First-principles data

Crystal	Space group	Case	Functional	Result
Cd8Te7Se	F-43m	at 300 K	r²SCAN+rVV10	cubic anharmonic force as a percentage of the harmonic force at classical thermal displacements 24; percentage of the inverse lifetime of heat-carrying phonons due to four-phonon collisions 32
EuCdB5O10	P21/c	at 300 K	r2SCAN meta-GGA	phonon frequency below which 50% of the heat is carried for a grain size of 100 nm 61 cm-1; phonon frequency below which 90% of the heat is carried for a grain size of 100 nm 300 cm-1